DFT results

Q: What does an optimally tuned hybrid (PBE-based) give for Na2ZnGeSe4 [I-4]?
A: The tuned share of exact exchange at short range is 36.0 % and the spread of the Wannier function that it's tuned on is 2.31 Å².